DFT results

compound & symmetry & functional & result \\
\hline
BaAg6Sn2 & P4/mmm & DFT-r2SCAN & energy above the ground-state hull 34 meV/atom; cohesive energy Ec 3.07 eV per atom; Fermi-level density of states 0.29 per eV per atom; Sommerfeld constant without mass enhancement 6.12 mJ/(mol K²); density 8.25 g/cm³; formation energy with SOC -0.205 eV per atom \\
Hf3NbCN3 & Pmmm & PBEsol+DMFT & γ 6.152 mJ/(mol K²) \\